First-principles data

Task: estimate the a learned potential, harmonic, at constant volume, without any electrons' part, on a structure that the potential relaxed and DFT didn't result for LaAg₂Cd₉ [I4₁/amd] (element: La).
Answer: harmonic phonon heat capacity at 298 K calculated with a machine-learned potential 293 J/(mol K)

Q: What does a learned potential, harmonic, at constant volume, without any electrons' part, on a structure that the potential relaxed and DFT didn't give for CaGeO₃ [Pbca]?
A: The harmonic phonon heat capacity at 298 K calculated with a machine-learned potential is 92.0 J/(mol K).

Q: What does PET-MAD, harmonic, at constant volume, on a structure that the potential relaxed and DFT didn't give for Sr₂Mg₃O₅ [Pmmn]?
A: The harmonic phonon heat capacity at 298 K calculated with a machine-learned potential is 198 J/(mol K).

Q: What does PET-OMat, harmonic, at constant volume, on a structure that the potential relaxed and DFT didn't give for NdHfAl2 [R-3m]?
A: The harmonic phonon heat capacity at 298 K calculated with a machine-learned potential is 93.6 J/(mol K).

Q: What does PET-MAD, harmonic, at constant volume, on a structure that the potential relaxed and DFT didn't give for Al₂B₅ [C2/m]?
A: The harmonic phonon heat capacity at 298 K calculated with a machine-learned potential is 103.6 J/(mol K).

Q: What does a learned potential, harmonic, at constant volume, without any electrons' part, on a structure that the potential relaxed and DFT didn't give for Ca₈Cr₃RhV₄O₂₄ [P-1]?
A: The harmonic phonon heat capacity at 298 K calculated with a machine-learned potential is 764 J/(mol K).

Q: What does a learned potential, harmonic, at constant volume, without any electrons' part, on a structure that the potential relaxed and DFT didn't give for CuNb₇S₁₆ [P2/c]?
A: The harmonic phonon heat capacity at 298 K calculated with a machine-learned potential is 523 J/(mol K).

Task: estimate the a learned potential, harmonic, at constant volume, on a structure that the potential relaxed and DFT didn't result for Rb₃Fe₂GaO₆ [P2₁].
Answer: harmonic phonon heat capacity at 298 K calculated with a machine-learned potential 246 J/(mol K)

Q: What does a learned potential, harmonic, at constant volume, without any electrons' part, on a structure that the potential relaxed and DFT didn't give for ZrNi₄Pt [F-43m]?
A: The harmonic phonon heat capacity at 298 K calculated with a machine-learned potential is 138.6 J/(mol K).

Task: estimate the a learned potential, harmonic, at constant volume, without any electrons' part, on a structure that the potential relaxed and DFT didn't result for KCaBiCl6 [P-31c].
Answer: harmonic phonon heat capacity at 298 K calculated with a machine-learned potential 214.2 J/(mol K)

Q: What does a learned potential, harmonic, at constant volume, without any electrons' part, on a structure that the potential relaxed and DFT didn't give for Ba3SiO [P63/m]?
A: The harmonic phonon heat capacity at 298 K calculated with a machine-learned potential is 119.0 J/(mol K).

Task: estimate the a learned potential, harmonic, at constant volume, without any electrons' part, on a structure that the potential relaxed and DFT didn't result for ordered Ga₀.₂Al₀.₈As₀.₅P₀.₅ [P1].
Answer: harmonic phonon heat capacity at 298 K calculated with a machine-learned potential 42.6 J/(mol K)

Q: What does a learned potential, harmonic, at constant volume, without any electrons' part, on a structure that the potential relaxed and DFT didn't give for HfTa₂W₂B₁₂ [R-3m]?
A: The harmonic phonon heat capacity at 298 K calculated with a machine-learned potential is 262 J/(mol K).

Q: What does PET-MAD, harmonic, at constant volume, on a structure that the potential relaxed and DFT didn't give for VCuSi [P4/nmm]?
A: The harmonic phonon heat capacity at 298 K calculated with a machine-learned potential is 65.4 J/(mol K).

Q: What does a learned potential, harmonic, at constant volume, on a structure that the potential relaxed and DFT didn't give for La₃YGa₄O₁₂ [R3c]?
A: The harmonic phonon heat capacity at 298 K calculated with a machine-learned potential is 394 J/(mol K).

Task: estimate the PET-MAD, harmonic, at constant volume, on a structure that the potential relaxed and DFT didn't result for Al₄Ge₃ [P-4m2].
Answer: harmonic phonon heat capacity at 298 K calculated with a machine-learned potential 160.3 J/(mol K)

Task: estimate the PET-MAD, harmonic, at constant volume, on a structure that the potential relaxed and DFT didn't result for CaIr5Si3 [P63/m].
Answer: harmonic phonon heat capacity at 298 K calculated with a machine-learned potential 203.4 J/(mol K)

Q: What does a learned potential, harmonic, at constant volume, without any electrons' part, on a structure that the potential relaxed and DFT didn't give for pseudobrookite-type Al₂TiO₅?
A: The harmonic phonon heat capacity at 298 K calculated with a machine-learned potential is 132.8 J/(mol K).
When Al2TiO5 (Cmcm) is measured, the heat capacity is 130 J/(mol K) (ceramic, 298 K).

Q: What does PET-OMat, harmonic, at constant volume, on a structure that the potential relaxed and DFT didn't give for YCoHfN₃ [Pnma]?
A: The harmonic phonon heat capacity at 298 K calculated with a machine-learned potential is 118.2 J/(mol K).

Task: estimate the a learned potential, harmonic, at constant volume, without any electrons' part, on a structure that the potential relaxed and DFT didn't result for La₂PtGe [Amm2].
Answer: harmonic phonon heat capacity at 298 K calculated with a machine-learned potential 97.6 J/(mol K)

Task: estimate the PET-MAD, harmonic, at constant volume, on a structure that the potential relaxed and DFT didn't result for Ag2Hg2GeO5 [C2].
Answer: harmonic phonon heat capacity at 298 K calculated with a machine-learned potential 207 J/(mol K)

Task: estimate the a learned potential, harmonic, at constant volume, without any electrons' part, on a structure that the potential relaxed and DFT didn't result for PdZr7O16 [P1].
Answer: harmonic phonon heat capacity at 298 K calculated with a machine-learned potential 442 J/(mol K)

Q: What does PET-MAD, harmonic, at constant volume, on a structure that the potential relaxed and DFT didn't give for InTe₂ [Pmma]?
A: The harmonic phonon heat capacity at 298 K calculated with a machine-learned potential is 72.9 J/(mol K).

Q: What does PET-MAD, harmonic, at constant volume, on a structure that the potential relaxed and DFT didn't give for Sr₂SnWO₆ [R-3]?
A: The harmonic phonon heat capacity at 298 K calculated with a machine-learned potential is 200 J/(mol K).

Task: estimate the PET-MAD, harmonic, at constant volume, on a structure that the potential relaxed and DFT didn't result for YCu₃O₃ [P2/c].
Answer: harmonic phonon heat capacity at 298 K calculated with a machine-learned potential 142.8 J/(mol K)

Task: estimate the a learned potential, harmonic, at constant volume, without any electrons' part, on a structure that the potential relaxed and DFT didn't result for Sc₃BeB₅ [P-62m].
Answer: harmonic phonon heat capacity at 298 K calculated with a machine-learned potential 148.5 J/(mol K)

Task: estimate the PET-MAD, harmonic, at constant volume, on a structure that the potential relaxed and DFT didn't result for HfTi2N4 [R-3m].
Answer: harmonic phonon heat capacity at 298 K calculated with a machine-learned potential 126.0 J/(mol K)

Q: What does a learned potential, harmonic, at constant volume, on a structure that the potential relaxed and DFT didn't give for MnHf₁₅O₃₂ [P1]?
A: The harmonic phonon heat capacity at 298 K calculated with a machine-learned potential is 888 J/(mol K).

Task: estimate the PET-MAD, harmonic, at constant volume, on a structure that the potential relaxed and DFT didn't result for BaTiP₂ [P4/nmm].
Answer: harmonic phonon heat capacity at 298 K calculated with a machine-learned potential 90.4 J/(mol K)

Task: estimate the PET-OMat, harmonic, at constant volume, on a structure that the potential relaxed and DFT didn't result for MnGeTeO₆ [P-31c].
Answer: harmonic phonon heat capacity at 298 K calculated with a machine-learned potential 166.5 J/(mol K)

Task: estimate the a learned potential, harmonic, at constant volume, on a structure that the potential relaxed and DFT didn't result for Ca₂In₂S₅ [P-3m1].
Answer: harmonic phonon heat capacity at 298 K calculated with a machine-learned potential 204.3 J/(mol K)

Q: What does PET-MAD, harmonic, at constant volume, on a structure that the potential relaxed and DFT didn't give for La₃GaP₄ [P2₁/m]?
A: The harmonic phonon heat capacity at 298 K calculated with a machine-learned potential is 186.4 J/(mol K).